DFT results

rhombohedral Y2C(0001) on a tetragonal ZnF2(100) substrate by r²SCAN+rVV10 (remark: this method failed a lab check: work of separation) → W_sep 2.91 J m⁻²
La3BC3 (space group Cmcm) by r2SCAN → real part of the relative permittivity at 633 nm 11, imaginary relative permittivity (2nk) at 633 nm 8.1
CaAl2O(BO3)2 (space group R-3c), substitutional silicon on the boron site by DD-RSH-CAM → (+/0) charge transition level above the VBM 5.26 eV, (+/0) charge transition level below the CBM 4.18 eV, (0/-) charge transition level above the VBM 7.02 eV, (0/-) charge transition level below the CBM 2.41 eV
β-silicon nitride, complex of substitutional aluminum on the silicon site and substitutional carbon on the silicon site by PBE0 → pair binding energy (positive if bound) for (Al_Si–C_Si)[0] from Al_Si[0] + C_Si[0] 0.94 eV, pair binding energy (positive if bound) for (Al_Si–C_Si)[-] from Al_Si[-] + C_Si[0] 0.17 eV, pair binding energy (positive if bound) for (Al_Si–C_Si)[2-] from Al_Si[-] + C_Si[-] -0.12 eV, pair binding energy (positive if bound) for (Al_Si–C_Si)[3-] from Al_Si[-] + C_Si[2-] -0.60 eV
K2BaMnV2O8 (space group P-3m1) by r²SCAN+U → K 3p electron count per atom (filled states) 5.9, VBM-referenced center of mass of the occupied K 3p partial DOS -12.20 eV, Ba 5p electron count per atom (filled states) 5.9, VBM-referenced center of mass of the occupied Ba 5p partial DOS -11.42 eV, Mn 3d electron count per atom (filled states) 5.1, VBM-referenced center of mass of the occupied Mn 3d partial DOS -2.04 eV
barium chromate(V) (Ba3Cr2O8) (space group R-3m) by r²SCAN+U → spin magnetic moment μ_S on the chromium atom 0.77 μB
LiSrSbS3 (space group P2_1/c), electrons in the conduction band by HSE06 with spin–orbit coupling → maximum S²σ/τ at 300 K 3.7 ×10¹⁰ W/(m K² s), maximum S²σ/τ at 600 K 9.9 ×10¹⁰ W/(m K² s), maximum S²σ/τ at 900 K 17 ×10¹⁰ W/(m K² s)
BaCuAuP (space group P4/nmm) by r2SCAN → average interband dielectric loss factor ε″ over the 800–2500 nm band 11
Ag2HgSnTeS3 (space group Cm) by HSEsol → magnetization M 0.0 μB/atom
BaInAu2Zn (space group I-4m2) by optB86b-vdW → DOS within ~0.2 eV of E_F 0.540 states/eV per atom
BaLa2O4 (space group Cmcm), holes by HSE06 with spin–orbit coupling → S (900 K, doping 1e+18 cm⁻³) 820 μV/K, S (900 K, doping 1e+19 cm⁻³) 622 μV/K, S (900 K, doping 1e+20 cm⁻³) 423 μV/K, S (900 K, doping 1e+21 cm⁻³) 225 μV/K
Cu3Nb2O8 (space group P-1) by r²SCAN+U → atomic volume 12 Å3/atom
Y3Ga3Al (space group C2/m) by r2SCAN → Y 4d electron count per atom (filled states) 2.0, occupied Y 4d band center relative to the Fermi level -1.76 eV, Ga 4s electron count per atom (filled states) 1.1, occupied Ga 4s band center relative to the Fermi level -6.50 eV, Ga 4p electron count per atom (filled states) 2.4, occupied Ga 4p band center relative to the Fermi level -2.24 eV
Cu2CrSiS4 (space group I-42m) by r2SCAN → Cu 3d electron count per atom (filled states) 9.7, VBM-referenced center of mass of the occupied Cu 3d partial DOS -2.20 eV, Cr 3d electron count per atom (filled states) 4.7, VBM-referenced center of mass of the occupied Cr 3d partial DOS -1.91 eV, Si 3p electron count per atom (filled states) 2.2, S 3p electron count per atom (filled states) 4.8
BiZn2VO6 (space group P-1), missing vanadium atom, at the allowed chemical potentials that minimize its formation energy by r²SCAN with HSE06 band edges → defect formation energy of the +2 charge state for E_F at the valence band edge 3.30 eV, defect formation energy of the +1 charge state for E_F at the valence band edge 3.97 eV, defect formation energy of the 0 charge state for E_F at the valence band edge 5.53 eV, defect formation energy of the -1 charge state for E_F at the valence band edge 7.49 eV, defect formation energy of the -2 charge state for E_F at the valence band edge 9.45 eV
Fe2Co (space group P-3m1), under biaxial strain of +3% in the (0001) plane, other dimensions fixed by EAM (force field) → strain energy E_s 26.61 meV atom⁻¹, average in-plane stress (σ_xx + σ_yy)/2 (tensile > 0) 11.50 GPa
C20H14N6PdS4 (space group P-1) by r²SCAN with spin–orbit coupling → hole-band spin splitting 0.00 meV, VB spin-splitting coefficient α 0.00 eV Å, CB spin splitting 0.00 meV, conduction-band spin-splitting coefficient α 0.00 eV Å
BiSb3P4O4 (space group P1) by MACE-MPA-0+D3(BJ) (machine-learned potential) → lowest optical-branch frequency at the BZ center (negative for an imaginary mode) 35.08 cm^-1
In4Se5S (space group Cm) by r²SCAN+D3(BJ) → mean S–neighbor distance (3 nearest neighbors) 2.548 Å, mean Se–neighbor distance (3 nearest neighbors) 2.691 Å
zirconium molybdate (ZrMo2O8) (space group C2/c), (11-1) face, terminated by 2 O, with O beneath, from the bulk band edges by r2SCAN → surface electron affinity (EA) 5.3 eV
V3S (space group P4_2/nbc) by r2SCAN (remark: metallic, and in good metals electrons carry most of the heat) → bulk-to-shear modulus ratio 2.13, longitudinal sound velocity 7.52 km s⁻¹, shear wave velocity 4.05 km s⁻¹, v_m 4.52 km s⁻¹, Debye temperature θ_D 581 K, theoretical minimum κ_L 1.6 W/(m·K)
lanthanum oxysulfide (La2O2S) (space group P-3m1), same cell size and shape as Pr2O2S by PBEsol → theoretical bandgap 3.1 eV
In4AlP2Sb3 (space group Imm2) by PET-MAD-S 1.6 (machine-learned potential) → Debye temperature from elastic constants 240.5 K
AlCrNbO6 (space group P42nm) by r²SCAN+U → O 2p electron count per atom (filled states) 4.9, VBM-referenced center of mass of the occupied O 2p partial DOS -3.18 eV